First-principles data

At the HSE06+SOC level, electrons in La2ReO5 [I4/m] shows a 300 K Seebeck coefficient when doped to 1e+18 carriers per cubic centimeter of -613 uV/K, a 300 K Seebeck coefficient when doped to 1e+19 carriers per cubic centimeter of -415 uV/K, a 300 K Seebeck coefficient when doped to 1e+20 carriers per cubic centimeter of -225 uV/K and a 300 K Seebeck coefficient when doped to 1e+21 carriers per cubic centimeter of -77 uV/K.
At the DFT-LDA level, Mg₅GaSn [P4/mmm, no. 123] shows an electronic density of states near the Fermi level (within about 0.2 eV) of 0.308 states/eV per atom.
According to r2SCAN meta-GGA, Ti4Rh5Cu [P4/mmm] has a Ti 3d PDOS at EF (states/eV/Ti atom) of 0.87, a Rh 4d PDOS at EF (states/eV/Rh atom) of 0.51 and a Cu 3d PDOS at EF (states/eV/Cu atom) of 0.039.
At the r2SCAN+rVV10 level, PdO₂ [R3̄m, no. 166] (at 600 K) shows a median group velocity of heat-carrying phonons along the direction of highest thermal conductivity of 4.1 km s⁻¹ and a median phonon lifetime (heat-carrying modes, κ_max direction) of 15 ps.
According to r2SCAN+rVV10 shifted to the HSE06 gap, C₄H₁₆B₂N₂ [P1̄, no. 2] has an E_onset (direct absorption, α = 1/μm) of 7.31 eV, a computed absorption onset energy minus bandgap of 0.44 eV, an E_onset (direct absorption, α = 10/μm) of 7.84 eV, a linear absorption coefficient (direct transitions, 589 nm) of 0.00 per μm and an ideal solar cell efficiency η (thickness L = 0.5 μm, direct absorption) of 0.0 %.
According to r2SCAN meta-GGA, LaRuSbO [P4/nmm] has a shear elastic modulus of 42.2 GPa, a Young's modulus of 109 GPa, a lateral contraction ratio ν of 0.29, a ρ of 7.76 g/cm³, a bulk modulus of elasticity of 83.4 GPa and a universal anisotropic index of 0.84.
According to r2SCAN+rVV10, KLu₅S₈ [C2/m, no. 12] has a V/N of 24.6 Å3/atom.
According to r2SCAN+U+rVV10, Mn4(C2O4)(PO4)2·2H2O [P21/c] has a K0 of 68 GPa.
At the r2SCAN with the gap of HSE06, with independent particles level, delafossite CuRhO₂ [R3̄m, no. 166] (gap: HSE06, wavelength: 193, period: 100, width: 30, height: 150) shows an optical constant n of the film at a wavelength of 193 nm of 1.24 and an imaginary part of the film's refractive index at 193 nm of 1.56.
According to r2SCAN meta-GGA, La₂₃Mg₄Rh₇ [P6₃mc, no. 186] has a formation energy of -0.44 eV atom⁻¹.
According to r2SCAN+U+rVV10, Fr₃Co₂Br₈ [R3̄m, no. 166] has an average Bader charge of Fr of 0.87 e, an average Bader charge of Co of 1.07 e and an average Bader charge of Br of -0.59 e.
According to DFT (PBEsol), CsNaMg₂As₂ [P4mm, no. 99] has a formation energy of -0.63 eV atom⁻¹.
According to DFT (PBEsol), ScSeO₃Cl [P2₁/m, no. 11] has a Debye temperature (elastic) of 361.2 K.
At the r2SCAN+rVV10 level, La₄BiSeS₂ [P2/m, no. 10] shows an interband imaginary permittivity ε″ at 3 eV of 6.1 and an interband imaginary permittivity ε″ at 5 eV of 6.8.
At the DFT (PBEsol) level, LiTePSe [R3m, no. 160] shows a V/N of 25.7 Å3/atom.
According to r2SCAN meta-GGA, Sr2Ni2Zn [C2/c] has a magnitude of e²qQ/h at the Ni site of 8.85 MHz, a highest-frequency Ni NQR line of 4.68 MHz, a Vzz(Zn) of -6.39 ×10²¹ V/m², an asymmetry parameter of the electric field gradient at Zn of 0.14, a magnitude of e²qQ/h at the Zn site of 18.9 MHz and a highest-frequency Zn NQR line of 5.64 MHz.